(H3O)8HgSn3Cl24·32H2O [P-1]
functional: r²SCAN+rVV10
heat of formation: -1.06 eV atom⁻¹

KLaV2O6 [C2]
functional: r²SCAN+U
bulk modulus: 176 GPa

ZnCo4Se8 [F-43m]
functional: r2SCAN
total magnetic moment per atom: 0.00 μB per atom

β-W-type Nb3In
functional: r2SCAN
total magnetic moment per atom: 0.00 μB per atom

YCuS2 [Pnma], at 300 K
functional: r2SCAN
third-order force as a percentage of the second-order force for classical thermal displacements: 22
percentage contribution of four-phonon processes to the scattering of heat-carrying phonons: 21
coherence contribution to lattice thermal conductivity in percent: 12

Nb3Ag5 [P4/mmm]
functional: r2SCAN
volume per atom: 17.5 Å³/atom

Cd2HgSe3 [R3], neutral Cd_Hg (site 2 of 2), 24-atom cell, chemical potentials of the pure elements
functional: HSE06
remark: doubtful: it includes the strain energy of another functional's geometry
ΔEf: -0.91 eV

CuMgO2 [Cmme], (221)-oriented surface, half a plane of O termination above half a plane of Cu, half a plane of O and Mg2O2
functional: r2SCAN
surface energy σ: 1.65 J m⁻²